Calculated properties

Compound	Symmetry	Method	Result
Zr3SbS8	R-3m	r2SCAN+rVV10	monolayer thickness between outermost atomic centers 2.88 Å; strain ε of the layer when freed from the bulk 0.0 %; interlayer distance in the bulk crystal 5.94 Å; minimum interatomic separation between neighbouring layers 3.73 Å
CuSbSe2 (copper antimony diselenide)	Pnma	r2SCAN+rVV10	monolayer thickness between outermost atomic centers 5.44 Å; interlayer distance in the bulk crystal 7.46 Å; minimum interatomic separation between neighbouring layers 3.21 Å
intermetallic BaSrAl2	Cmcm	r2SCAN+rVV10	monolayer thickness between outermost atomic centers 4.82 Å; interlayer distance in the bulk crystal 8.88 Å; minimum interatomic separation between neighbouring layers 4.74 Å